First-principles data

When BeHg$_{4}$Te$_{5}$ [I$\bar{4}$] is calculated with optPBE-vdW, the conventional cell volume (Z = 2) is 677.4 Å³.

When CaTi2O4-type iron(II,III) oxide is calculated with PET-OMat-S (machine-learned potential) (remark: not the ground state), the conventional cell volume is 289.0 Å³, the number of atoms in the cell is 28 and the volume per atom is 10.32 Å³.

We ran BLYP+D3 on ordered NaMg$_{0.5}$Zn$_{0.5}$Sb$_{0.5}$As$_{0.5}$ [Pmm2] and found that its conventional cell volume (6 atoms) is 144.1 Å³.

We ran DFT-HSE06 on pyrochlore indium germanate and found that its conventional cell volume (Z = 8) is 917.8 Å³ and its volume per atom is 10.43 Å³.

When ordered Hf$_{0.5}$Zr$_{0.5}$O$_{2}$ [P$\bar{4}$m2] is calculated with revPBE, the conventional cell volume (6 atoms) is 70.13 Å³.

When Hf$_{2}$TeS$_{3}$ [R$\bar{3}$m] is calculated with r2SCAN+rVV10, the conventional cell volume (hexagonal axes) is 888.8 Å³ and the number of formula units Z is 6.

We ran r2SCAN+U on Li$_{3}$Mn$_{2}$(HP$_{2}$O$_{7}$)(P$_{2}$O$_{7}$) [P1] and found that its conventional cell volume is 277.4 Å³, its number of atoms in the cell is 24 and its volume per atom is 11.56 Å³.

We ran DFT-PBE on ordered In$_{0.5}$Ga$_{0.25}$Al$_{0.25}$O [P$\bar{3}$m1] and found that its conventional cell volume is 101.3 Å³ and its number of atoms in the cell is 8.

We ran SevenNet-0+D3(BJ) (machine-learned potential) on AlGaNb$_{2}$O$_{8}$ [Cm] and found that its conventional cell volume is 298.1 Å³ and its number of formula units Z is 2.

We ran DFT-r2SCAN on Rh$_{3}$AuAl$_{4}$ [P4/mmm] and found that its conventional cell volume (Z = 1) is 111.4 Å³.

When PmPt$_{2}$B$_{2}$C [I4/mmm] is calculated with DFT-r2SCAN, the conventional cell volume (Z = 4) is 315.8 Å³.

We ran DFT-r2SCAN on LiRh$_{6}$SiB$_{3}$ [P$\bar{6}$m2] and found that its conventional cell volume is 124.8 Å³ and its number of atoms in the cell is 11.

We ran DFT (LDA) on HfSnS2Se2 [Pm] and found that its conventional cell volume (Z = 1) is 138.8 Å³ and its volume per atom is 23.13 Å³.

We ran DFT-r2SCAN on GeMoO4 [C2/m] and found that its conventional cell volume (24 atoms) is 243.6 Å³ and its volume per atom is 10.15 Å³.

When Zr$_{3}$Si$_{2}$Ge [C2/c] is calculated with DFT-r2SCAN, the conventional cell volume (24 atoms) is 431.5 Å³.

We ran DFT-r2SCAN on Sr$_{2}$Ca$_{3}$O(O$_{2}$)$_{4}$ [C2/m] and found that its conventional cell volume is 375.8 Å³ and its number of atoms in the cell is 28.

When SiGe$_{2}$N$_{4}$ [P2$_{1}$/m] is calculated with PET-MAD-S 1.6 (machine-learned potential), the conventional cell volume is 162.8 Å³ and the number of atoms in the cell is 14.

We ran rev-vdW-DF2 on VMn$_{3}$Te$_{8}$ [R$\bar{3}$m] and found that its conventional cell volume (hexagonal axes, 36 atoms) is 927.4 Å³.

We ran DFT-r2SCAN on HfZr$_{2}$C$_{2}$ [R$\bar{3}$m] and found that its conventional cell volume (hexagonal axes) is 231.3 Å³ and its number of formula units Z is 3.

We ran HISS on Mg2YPt2 [I4/mmm] and found that its conventional cell volume (Z = 2) is 198.7 Å³ and its volume per atom is 19.87 Å³.

When Au$_{8}$Ge$_{7}$P$_{9}$ [Pc] is calculated with DFT-r2SCAN, the conventional cell volume is 955.7 Å³ and the number of atoms in the cell is 48.

When CaMo$_{2}$O$_{4}$ [P$\bar{1}$] is calculated with DFT-HSE06, the conventional cell volume is 167.9 Å³ and the number of atoms in the cell is 14.

When zinc-blende cadmium telluride is calculated with LDA+U, the conventional cell volume (Z = 4) is 265.0 Å³.

We ran DFT-PBEsol on scheelite-type lutetium phosphate and found that its conventional cell volume (24 atoms) is 247.8 Å³.